Crystal  Symmetry  Functional  Result
orthorhombic Rb2Au5In3  Ibam  r2SCAN  volume of the conventional unit cell (40 atoms) 1047 Å³
rhombohedral HfZr3CN3  R3m  PBE  cell volume V (hexagonal axes, 24 atoms) 294.5 Å³